formula, theory, remark, result
trigonal Se(101̄0) covered by rhombohedral Pt₂Te₃(0001), r²SCAN+rVV10, this method failed a lab check: work of separation, interface separation energy 0.27 J m⁻²
tetragonal Ba₂OTe(001) covered by orthorhombic Pb₂OClF(010), r²SCAN+rVV10, -, interface separation energy 0.244 J m⁻²; shortest interfacial contact distance 3.33 Å; interface dipole barrier 0.296 eV
P42/mnm SnO2(100) on Pnma Zr3N4(101), r²SCAN+rVV10, -, interface separation energy 2.07 J m⁻²; shortest interfacial contact distance 1.98 Å; interface dipole barrier 1.83 eV
tetragonal MgF₂(100) covered by orthorhombic NdRhO₃(100), r²SCAN+rVV10, -, interface separation energy 1.58 J m⁻²; shortest interfacial contact distance 1.98 Å; interface dipole barrier -1.30 eV
cubic ScRh₃(100) covered by orthorhombic TiGe₂(111), r²SCAN+rVV10, -, interface separation energy 4.11 J m⁻²; shortest interfacial contact distance 2.35 Å; V_CPD -0.494 eV
hexagonal BeO(101̄0) covered by cubic LaSe(100), r²SCAN+rVV10, this method failed a lab check: work of separation, interface separation energy 1.20 J m⁻²
hexagonal WSe₂(0001) covered by cubic Mg₃P₂(100), r²SCAN+rVV10, -, interface separation energy 0.289 J m⁻²; shortest interfacial contact distance 2.78 Å; interface dipole barrier -0.0957 eV
orthorhombic Bi₂TeO₅(100) covered by tetragonal MnPt(001), r²SCAN+rVV10, this method failed a lab check: work of separation, interface separation energy 1.99 J m⁻²
"F-43m InSb(100) on Fm-3m SnTe(100), fit 3", r²SCAN+rVV10, -, interface separation energy 0.690 J m⁻²; shortest interfacial contact distance 3.12 Å; interface dipole barrier -0.0580 eV
"cubic Au(100) covered by cubic FeRh(100), fit 3", r²SCAN+rVV10, -, interface separation energy 3.97 J m⁻²; shortest interfacial contact distance 2.72 Å; V_CPD -1.47 eV
tetragonal Pd₄S(100) covered by cubic ScPt(110), r²SCAN+rVV10, -, interface separation energy 3.58 J m⁻²; shortest interfacial contact distance 2.49 Å; V_CPD -1.16 eV
"rhombohedral LaSb₅O₁₂(101̄1) covered by cubic SrF₂(111), fit 2", r²SCAN+rVV10, -, interface separation energy 0.315 J m⁻²; shortest interfacial contact distance 2.32 Å; interface dipole barrier -0.194 eV
rhombohedral B₆O(0001) covered by monoclinic MoO₂(010), r²SCAN+rVV10, this method failed a lab check: work of separation, interface separation energy 4.19 J m⁻²
tetragonal SnO₂(100) covered by cubic Cu₃NbSe₄(110), r²SCAN+rVV10, -, interface separation energy 0.767 J m⁻²; shortest interfacial contact distance 1.91 Å
P-31m PbSb2O6(11-20) on P42/mnm MnO2(101), r²SCAN+rVV10, -, interface separation energy 1.07 J m⁻²; shortest interfacial contact distance 1.89 Å; interface dipole barrier -0.16 eV
orthorhombic YScO₃(100) covered by cubic Si(110), r²SCAN+rVV10, -, interface separation energy 1.54 J m⁻²; shortest interfacial contact distance 1.75 Å; interface dipole barrier 2.81 eV